Simulation summary

## Li8Ca3MgF16 in I4/mmm, no. 139
DFT (r2SCAN) results
volumetric lattice heat capacity CV/V at 298 K from r2SCAN harmonic phonons: 3.33 MJ/(m³·K)

## zinc-blende GaN in F-43m, no. 216
DFT (r2SCAN) results
volumetric lattice heat capacity CV/V at 298 K from r2SCAN harmonic phonons: 2.54 MJ/(m³·K)